DFT results

| compound | symmetry | case | functional | remark | result |
|---|---|---|---|---|---|
| 72.4Al2O3–27.6HfO2 glass (mol%) | - | - | r2SCAN+rVV10 | a learned potential made the glass | ρ 4.44 g/cm³ |
| In2P2S2Te5Se | P1 | uniaxial strain ∥ [010]: +1% | DFT-r2SCAN | doubtful | static k value 12.6 |
| hexagonal cesium cadmium tribromide | - | antisite cadmium on the cesium sublattice (CdCs), in the growth environment that most promotes this defect | r2SCAN+rVV10 with HSE06 band edges | - | formation energy with the Fermi level at midgap 1.39 eV |
| BaGe2As2 | P42mc | at T = 300 K | r2SCAN+rVV10 | - | median mean free path of heat-carrying phonons 59 nm; median vg of heat-carrying phonons 2.2 km/s; median relaxation time τ of the heat carriers 24 ps |
| Sr2ZrPt4Ga3 | P-4m2 | - | DFT-r2SCAN | - | calculated band gap with SOC 0.00 eV |
| ScSiTe3 | P-31m | tellurium monovacancy (VTe), in the growth environment that most promotes this defect | r2SCAN+rVV10 with HSE06 band edges | - | E_form at the VBM (q = +2) 1.33 eV; E_form at the VBM (q = +1) 1.86 eV; E_form at the VBM (q = 0) 2.18 eV |
| C7H8BrNO2 | P21/c | - | r2SCAN+rVV10 | - | electron effective mass 3.10 m_e |
| Sc3InS6 | R3 | - | DFT-HSE06 | - | magnetic moment per atom 0.00 Bohr magnetons per atom |